Calculated properties

crystal & space group & functional & remark & result \\
\hline
orthorhombic CClN & Pmmn & HSE06+D3 & - & unit-cell volume 129.0 Å³; number of atoms in the cell 6; volume per atom 21.51 Å³ \\
orthorhombic HgMnSe$_4$Sn & P222 & DFT-r2SCAN & - & unit-cell volume (7 atoms) 199.8 Å³ \\
tetragonal InPd$_2$Zr & P4/mmm & DFT-PBEsol & - & unit-cell volume 71.66 Å³; number of formula units Z 1 \\
trigonal PtRhRu$_2$ & P3m1 & MACE-MPA-0 (machine-learned potential) & - & unit-cell volume 114.8 Å³; number of formula units Z 2 \\
cubic FNa$_3$S & Pm-3m & TM & - & unit-cell volume 84.09 Å³; number of formula units Z 1; volume per atom 16.82 Å³ \\
trigonal Al$_2$C$_2$CrZr$_3$ & P3m1 & HSEsol & doubtful & unit-cell volume 126.3 Å³; number of atoms in the cell 8 \\
rhombohedral AsCu$_3$KPRb$_2$ & R3m & DFT-PBEsol & - & unit-cell volume (hexagonal axes) 602.7 Å³; number of atoms in the cell 24 \\
BaSrMgIn & F-43m & DFT-r2SCAN & - & unit-cell volume 595.2 Å³; number of atoms in the cell 16; volume per atom 37.20 Å³ \\
cubic PdV$_2$ & Fd-3m & DFT-PBEsol & - & unit-cell volume 320.2 Å³; number of atoms in the cell 24 \\
cubic CoIn & Pm-3m & PET-OMat-S (machine-learned potential) & - & unit-cell volume 30.51 Å³; number of formula units Z 1 \\
LaMgAlS4 & Ama2 & DFT-r2SCAN & - & unit-cell volume (Z = 4) 642.9 Å³ \\
hexagonal Al$_3$NiSi$_2$Zr$_3$ & P-62m & DFT-r2SCAN & - & unit-cell volume (9 atoms) 147.6 Å³ \\
trigonal MoSeTe & P-3m1 & rev-vdW-DF2 & - & unit-cell volume (6 atoms) 137.2 Å³ \\
Ba2SrSb2AsP3 & Cm & DFT-HSE06 & - & unit-cell volume (18 atoms) 525.1 Å³ \\
trigonal As$_6$F$_4$H$_6$Si$_{11}$ & P3 & DFT-r2SCAN & - & unit-cell volume 524.1 Å³; number of atoms in the cell 27 \\
rhombohedral BaS$_2$Sn$_4$Te$_3$ & R-3m & DFT-r2SCAN & - & unit-cell volume (hexagonal axes) 930.0 Å³; number of atoms in the cell 30 \\
rhombohedral ordered Hg$_{0.4}$Zn$_{0.6}$S$_{0.8}$Se$_{0.2}$ & R3m & r²SCAN+D4 & - & unit-cell volume (hexagonal axes) 669.5 Å³; number of atoms in the cell 30 \\
rock-salt quicklime & Fm-3m & DFT (LDA) & - & unit-cell volume (Z = 4) 105.9 Å³; volume per atom 13.24 Å³ \\
orthorhombic ordered Cs$_{0.25}$Rb$_{0.75}$Sr$_{0.5}$Ca$_{0.5}$As & Fmm2 & SevenNet-l3i5 (machine-learned potential) & - & unit-cell volume (48 atoms) 1870 Å³ \\
monoclinic scandium oxyiodide & C2/m & r²SCAN+D4 & - & unit-cell volume 540.7 Å³; number of formula units Z 8 \\
monoclinic bismuth(III) sulfide & C2/m & r²SCAN+rVV10 & - & unit-cell volume (Z = 4) 510.2 Å³ \\
monoclinic Hf$_3$S$_3$Se$_5$Ta & Pm & PBE+D3(BJ) & - & unit-cell volume (12 atoms) 268.3 Å³ \\
tetragonal AlCu$_2$Sc$_3$ & P4/mmm & DFT-HSE06 & - & unit-cell volume (6 atoms) 108.5 Å³ \\
orthorhombic PrPt$_2$ScZn & F222 & PBEsol+U & - & unit-cell volume (20 atoms) 399.8 Å³ \\
tetragonal boron antimonide & P4$_2$/mnm & HISS & - & unit-cell volume (Z = 4) 148.5 Å³ \\
orthorhombic Br$_4$Fr$_3$K & Cmmm & MS0 & - & unit-cell volume (16 atoms) 768.5 Å³; volume per atom 48.03 Å³ \\
tetragonal BaIrSn$_5$ & P4/mmm & DFT-r2SCAN & - & unit-cell volume (7 atoms) 183.2 Å³; volume per atom 26.17 Å³ \\
hexagonal Fe$_3$Te$_3$Tl & P6$_3$/m & r²SCAN+rVV10 & - & unit-cell volume (Z = 2) 318.8 Å³ \\
monoclinic PtSe$_4$Sn & C2/m & rev-vdW-DF2 & - & unit-cell volume 285.4 Å³; number of formula units Z 2; volume per atom 23.78 Å³ \\
NaBiFeTaO6 & R3 & r²SCAN+U & - & unit-cell volume (hexagonal axes, Z = 3) 366.0 Å³; volume per atom 12.20 Å³ \\
AgCuTa2S6 & Cmmm & PET-MAD-S 1.6 (machine-learned potential) & - & unit-cell volume 399.3 Å³; number of atoms in the cell 20 \\
trigonal Ba$_9$Bi$_3$N$_2$ & P-3m1 & r²SCAN+rVV10 & - & unit-cell volume 500.9 Å³; number of atoms in the cell 14 \\